Simulation summary

r²SCAN run on orthorhombic Ni3Hf2Si4 [Cmce] finished: unit cell volume (Z = 4) = 477.4 Å³, volume per atom = 13.26 Å³
GGA-PBEsol run on monoclinic PtBr3 [C2/c] finished: cell volume (32 atoms) = 852.5 Å³, volume per atom = 26.64 Å³